According to r²SCAN+rVV10, bromine trichloride (BrCl3) [C2/m, #12] has a total spin moment of 0.00 μB per formula unit.
At the DFT-r2SCAN level, SrNdGaO4 [I4mm, #107] (remark: 4f moments left out) shows a total magnetic moment of 0.00 μB/formula unit.
At the DFT-PBEsol level, TiO3 [R-3m, #166] (remark: another spin order may be lower) shows a total spin moment of 2.0 μB/formula unit.
At the PBE+U level, Li4ScMn3O8 [C2/m, #12] (remark: another spin order may be lower) shows a total magnetic moment of 4.0 μB per formula unit.
According to r²SCANh, Na2BiTi2NbO3F12 [Cc, #9] has a total spin moment per formula unit of 0.00 μB.
According to DFT-r2SCAN, Co3PdFe [Cmcm, #63] (remark: another spin order may be lower) has a magnetic moment of 8.44 μB/formula unit.
According to r²SCAN+rVV10, SeO2 [P21] has a total spin moment of 0.00 μB/formula unit.
According to r²SCAN+rVV10, Pr2Pt4Zn3 [Cmce, #64] (remark: 4f moments left out) has a total spin moment of 0.00 μB per formula unit.